compound, space group, system, functional, remark, result
monoclinic AgCuInCl6, "C2, #5", -, r²SCAN, -, minimum Cu–Cl interatomic distance 2.29 Å; minimum In–Cl interatomic distance 2.49 Å; minimum Ag–Cl interatomic distance 2.67 Å
double perovskite La2ZnPtO6, -, Mg-for-La substitution, r²SCAN with HSE06 band edges, further charges may be stable, ε(−/0) − Ev 0.42 eV; Ec − ε(−/0) 2.92 eV